Computed values

formula, space group, method, cell volume V (16 atoms) [Å³]
ordered Sc0.75In0.25N, Cmmm, GGA-PBEsol, 184.1